Computed values

With r2SCAN+rVV10, we obtain for C11H11FN2O in P2_1 an electron mass (along b) of 1.3 m_e.
With r2SCAN+rVV10, we obtain for non-crystalline Se-Ge-Te (26 at.% Ge and 22 at.% Te, balance Se) (remark: a learned potential made the glass) a harmonic heat capacity (100 K) of 0.199 J/(g K), a harmonic heat capacity (150 K) of 0.236 J/(g K), a harmonic heat capacity (200 K) of 0.254 J/(g K), a harmonic heat capacity (250 K) of 0.263 J/(g K), a harmonic heat capacity (300 K) of 0.269 J/(g K) and a harmonic heat capacity (400 K) of 0.275 J/(g K).